{"formula": "AuInS", "sg": "P21/c", "case": "at 600 K", "xc": "r2SCAN meta-GGA", "cubic forces at classical thermal displacements percent of harmonic": 28, "four phonon percent of heat carrying phonons scattering": 17, "tunnelling percent of conductivity": 3}
{"formula": "triclinic TaLa3O7", "sg": "P-1", "case": "at 300 K", "xc": "r2SCAN meta-GGA", "cubic forces at classical thermal displacements percent of harmonic": 15, "four phonon percent of heat carrying phonons scattering": 6, "tunnelling percent of conductivity": 15}
{"formula": "monoclinic MnAsO4", "sg": "P21/c", "case": "at 600 K", "xc": "r2SCAN+U", "cubic forces at classical thermal displacements percent of harmonic": 22, "four phonon percent of heat carrying phonons scattering": 25, "tunnelling percent of conductivity": 38}
{"formula": "Zn2SiO4-II", "case": "at 600 K", "xc": "r2SCAN meta-GGA", "cubic forces at classical thermal displacements percent of harmonic": 21, "four phonon percent of heat carrying phonons scattering": 13, "tunnelling percent of conductivity": 9}
{"formula": "BaBiF7", "sg": "Pa-3", "case": "at 300 K", "xc": "r2SCAN meta-GGA", "cubic forces at classical thermal displacements percent of harmonic": 18, "four phonon percent of heat carrying phonons scattering": 15, "tunnelling percent of conductivity": 51}
{"formula": "monoclinic SrCo3P4O14", "sg": "P21/c", "case": "at 300 K", "xc": "r2SCAN+U", "cubic forces at classical thermal displacements percent of harmonic": 13, "four phonon percent of heat carrying phonons scattering": 6, "tunnelling percent of conductivity": 16}
{"formula": "monoclinic BaFe2Se4O12", "sg": "P2/c", "case": "at 600 K", "xc": "r2SCAN+U", "cubic forces at classical thermal displacements percent of harmonic": 23, "four phonon percent of heat carrying phonons scattering": 36, "tunnelling percent of conductivity": 58}
{"formula": "orthorhombic HfCuKS3", "sg": "Cmcm", "case": "at 300 K", "xc": "r2SCAN meta-GGA", "cubic forces at classical thermal displacements percent of harmonic": 22, "four phonon percent of heat carrying phonons scattering": 18, "tunnelling percent of conductivity": 6}
{"formula": "tetragonal InKTe2", "sg": "I4/mcm", "case": "at 300 K", "xc": "r2SCAN+rVV10", "cubic forces at classical thermal displacements percent of harmonic": 23, "four phonon percent of heat carrying phonons scattering": 13, "tunnelling percent of conductivity": 3}
{"formula": "orthorhombic Y2CaS4", "sg": "Pnma", "case": "at 300 K", "xc": "r2SCAN meta-GGA", "cubic forces at classical thermal displacements percent of harmonic": 18, "four phonon percent of heat carrying phonons scattering": 5, "tunnelling percent of conductivity": 8}
{"formula": "triclinic AuSiF6", "sg": "P-1", "case": "at 300 K", "xc": "r2SCAN+rVV10", "cubic forces at classical thermal displacements percent of harmonic": 16}
{"formula": "rhombohedral SnMgO3", "sg": "R3c", "case": "at 300 K", "xc": "r2SCAN meta-GGA", "cubic forces at classical thermal displacements percent of harmonic": 14, "four phonon percent of heat carrying phonons scattering": 3, "tunnelling percent of conductivity": 1}
{"formula": "MgIn2SnO6", "sg": "R3", "case": "at 300 K", "xc": "r2SCAN meta-GGA", "cubic forces at classical thermal displacements percent of harmonic": 16, "four phonon percent of heat carrying phonons scattering": 4, "tunnelling percent of conductivity": 2}
{"formula": "monoclinic SnPt2Se6", "sg": "C2/m", "case": "at 300 K", "xc": "r2SCAN+rVV10", "cubic forces at classical thermal displacements percent of harmonic": 15, "four phonon percent of heat carrying phonons scattering": 6, "tunnelling percent of conductivity": 0.00}
{"formula": "rhombohedral CdCN2", "sg": "R-3m", "case": "at 300 K", "xc": "r2SCAN meta-GGA", "cubic forces at classical thermal displacements percent of harmonic": 17, "four phonon percent of heat carrying phonons scattering": 23, "tunnelling percent of conductivity": 8}
{"formula": "Tm(SeO3)Cl", "sg": "Pnma", "case": "at 600 K", "xc": "r2SCAN meta-GGA", "cubic forces at classical thermal displacements percent of harmonic": 22, "four phonon percent of heat carrying phonons scattering": 30, "tunnelling percent of conductivity": 27}
{"formula": "trigonal ordered Na0.5Li0.5NbO2", "sg": "P-3m1", "case": "at 600 K", "xc": "r2SCAN meta-GGA", "cubic forces at classical thermal displacements percent of harmonic": 17, "four phonon percent of heat carrying phonons scattering": 18, "tunnelling percent of conductivity": 4}
{"formula": "orthorhombic MgBaO2", "sg": "Cmcm", "case": "at 300 K", "xc": "r2SCAN meta-GGA", "cubic forces at classical thermal displacements percent of harmonic": 18, "four phonon percent of heat carrying phonons scattering": 14, "tunnelling percent of conductivity": 4}
{"formula": "monoclinic ordered Sr0.5Ca0.5SnTe2", "sg": "P2/m", "case": "at 300 K", "xc": "r2SCAN+rVV10", "cubic forces at classical thermal displacements percent of harmonic": 23, "four phonon percent of heat carrying phonons scattering": 22, "tunnelling percent of conductivity": 16}
{"formula": "tetragonal TaO5As", "sg": "P4/n", "case": "at 600 K", "xc": "r2SCAN meta-GGA", "cubic forces at classical thermal displacements percent of harmonic": 20, "four phonon percent of heat carrying phonons scattering": 11, "tunnelling percent of conductivity": 9}
{"formula": "BaSbAsO6", "sg": "P312", "case": "at 600 K", "xc": "r2SCAN meta-GGA", "cubic forces at classical thermal displacements percent of harmonic": 17, "four phonon percent of heat carrying phonons scattering": 10, "tunnelling percent of conductivity": 7}
{"formula": "Ga2AlTe3", "sg": "C2/m", "case": "at 600 K", "xc": "r2SCAN+rVV10", "cubic forces at classical thermal displacements percent of harmonic": 26, "four phonon percent of heat carrying phonons scattering": 15, "tunnelling percent of conductivity": 3}
{"formula": "8H perovskite Ru3Ba4NaO12", "case": "at 600 K", "xc": "r2SCAN meta-GGA", "cubic forces at classical thermal displacements percent of harmonic": 24, "four phonon percent of heat carrying phonons scattering": 16, "tunnelling percent of conductivity": 37}
{"formula": "orthorhombic MgSiP2", "sg": "Pna21", "case": "at 600 K", "xc": "r2SCAN meta-GGA", "cubic forces at classical thermal displacements percent of harmonic": 24, "four phonon percent of heat carrying phonons scattering": 13, "tunnelling percent of conductivity": 3}